DFT results

SevenNet-0 (machine-learned potential) gives BaZrTi₂O₇ (C2, No. 5) a volume of 16 Å³/atom. SevenNet-l3i5 (machine-learned potential) predicts that ScAgZn₂ (Fm3̄m, No. 225) has a volume of 17 Å³/atom. r²SCAN+rVV10 predicts that Sn₃As₂Te₂S₄ (R3̄m, No. 166) has a volume of 25 Å³/atom. DFT-HSE06 predicts that PtNiGe₂Si₂ (R3̄m, No. 166) has a volume of 16 Å³/atom.